First-principles data

According to r2SCAN+rVV10, HfSCl [Pmmn] has a unit-cell volume (6 atoms) of 129.8 Å³.
According to r²SCAN, Fe2Pd5 [I4/mmm, #139] has a unit-cell volume (14 atoms) of 199.6 Å³ and a volume per atom of 14.26 Å³.
At the LDA level, Sn3Al [P4/mmm, #123] (remark: doubtful: it relaxed to a cell whose proportions differ from the given one's by over 8%) shows a unit-cell volume of 94.12 Å³, a number of atoms in the cell of 4 and a volume per atom of 23.53 Å³.
At the GGA-PBEsol level, Mg2Hg2ZnTe5 [I-4m2, #119] shows a unit-cell volume of 655.4 Å³ and a number of formula units Z of 2.
At the r2SCAN+rVV10 level, rocksalt CaTe [Fm-3m, #225] shows a unit-cell volume of 255.9 Å³ and a number of atoms in the cell of 8.
According to GGA-PBE, TaVN [P4/nmm, #129] has a unit-cell volume (Z = 2) of 70.32 Å³ and a volume per atom of 11.72 Å³.
According to HSEsol, CsErZnSe3 [Cmcm, #63] has a unit-cell volume (24 atoms) of 695.3 Å³.
According to PBE+U, LiCo2BiO4 [P4/nmm] has a unit-cell volume of 215.2 Å³ and a number of formula units Z of 2.
According to r²SCAN, ScTi3Co4Ni4 [Cm] (remark: doubtful) has a unit-cell volume (Z = 2) of 303.6 Å³.
According to r²SCAN, MgMnSi2 [Pnma, #62] has a unit-cell volume of 229.9 Å³, a number of formula units Z of 4 and a volume per atom of 14.37 Å³.
At the PET-OMat-S (machine-learned potential) level, CuMoO4 [Cmcm, #63] shows a unit-cell volume of 324.6 Å³ and a number of atoms in the cell of 24.
At the MACE-MPA-0 (machine-learned potential) level, Mn3GaN [P4/mmm, #123] (remark: not the ground state) shows a unit-cell volume of 55.01 Å³ and a number of formula units Z of 1.